First-principles data

Formula, Symmetry, System, Method, Remark, E_f [eV]
CrMoC₂, P3̄m1, "neutral vacant Cr site (Va_{Cr}) (site 2 of 2), 32-atom supercell, referenced to the pure elements", MACE-MPA-0 (machine-learned potential), -, 3.37
Y8Rh5C12, C2/m, "neutral Rh vacancy, site 4i at 0.12 0 0.13, Rh-rich", DFT-r2SCAN, -, 1.17
PtSnHfSe₆, Cm, "neutral vacant Se site (Va_{Se}) (next to 1 Hf and 2 Sn), 27-atom supercell, referenced to the pure elements", rVV10, -, 1.43
SrPd2Bi, R-3m, "neutral Pd interstitial, 32-atom cell, from the pure elements", DFT-HSE06, doubtful: it includes the strain energy of another functional's geometry, -0.18
RbGaSbH, P3m1, "neutral Rb interstitial, 36-atom cell, from the pure elements", DFT-r2SCAN, "doubtful: the k-mesh, or the interpolation on it, may be too coarse", 2.07
Y2BiO2, I4/mmm, "neutral Bi vacancy, Bi-rich", DFT-r2SCAN, -, 1.08
AgRhLa₂Mg₄, Amm2, "neutral Ag self-interstitial (Agᵢ), 32-atom supercell, referenced to the pure elements", DFT-r2SCAN, doubtful: a label or description may not fit the structure that was computed, 0.53
Al₃Au₂RhZrHf₂, Amm2, "neutral Hf on the Au site (Hf_{Au}), 36-atom supercell, referenced to the pure elements", DFT-PBEsol, -, 3.27
Ni₂Si₃, P6₃/mmc, "neutral vacant Ni site (Va_{Ni}), supercell of 40 atoms, under silicon-rich conditions", rMS-RPBEl, doubtful: it includes the strain energy of another functional's geometry, 1.29
Si₄CGe₃, P4̄m2, "neutral vacant Si site (Va_{Si}) (next to 4 Ge), 64-atom supercell, referenced to the pure elements", DFT-HSE06, doubtful: it includes the strain energy of another functional's geometry, 1.47
InBiBa₄O₈, Cmmm, "neutral vacant Bi site (Va_{Bi}), at the Bi-rich extreme", DFT-r2SCAN, -, 8.12
Aurivillius-phase SrBi2Ta2O9, Cmc21, "neutral Ta vacancy, Ta-rich", DFT-r2SCAN, -, 15.37
SnGe2C, P-6m2, "neutral Ge-on-Sn antisite, 32-atom cell, from the pure elements", r²SCAN+D3(BJ), doubtful: it includes the strain energy of another functional's geometry, 0.57
L21 Fe₂ZrSi, -, "neutral Fe on the Si site (Fe_{Si}), 32-atom supercell, referenced to the pure elements", DFT-PBEsol, -, 2.66
Ti2Ta2Ge3Si5, C2, "neutral Ti vacancy (next to 4 Ge, 6 Si and 4 Ta), 24-atom cell, from the pure elements", SevenNet-0 (machine-learned potential), -, 2.53
In4GaAl3P8, Pm, "neutral In vacancy (site 4 of 4), 32-atom cell, from the pure elements", DFT-PBEsol, doubtful, 3.76
InFe₂Hf₃, P4/mmm, "neutral vacant In site (Va_{In}), 24-atom supercell, referenced to the pure elements", AM05, doubtful: it includes the strain energy of another functional's geometry, 2.60
Sn₃GeSi₆, Cm, "neutral Ge on the Si site (Ge_{Si}) (site 1 of 6), 30-atom supercell, referenced to the pure elements", DFT-HSE06, doubtful: it includes the strain energy of another functional's geometry, -0.09
Pt2Al, I4/mmm, "neutral O interstitial, 27-atom cell, Al-rich", DFT (LDA), doubtful: it includes the strain energy of another functional's geometry, -0.60
ScGeSe₃, R3̄, "neutral vacant Se site (Va_{Se}), at the Se-rich extreme", r²SCAN+rVV10, -, 2.23
VNbO₅, C2, "neutral vanadium on the Nb site, 28-atom supercell, referenced to the pure elements", DFT-HSE06, doubtful: it includes the strain energy of another functional's geometry, 2.43
AlIn₅As₃Sb₃, Amm2, "neutral vacant In site (Va_{In}) (5-fold site), 24-atom supercell, referenced to the pure elements", mBEEF, doubtful: it includes the strain energy of another functional's geometry, 0.45
Al₂Ga₂P₃As, Cmm2, "neutral P on the As site (P_{As}), 32-atom supercell, referenced to the pure elements", DFT-PBEsol, -, -0.27
Mo₂AsP, P6̄m2, "neutral vacant P site (Va_{P}), 36-atom supercell, referenced to the pure elements", DFT-PBEsol, -, 3.72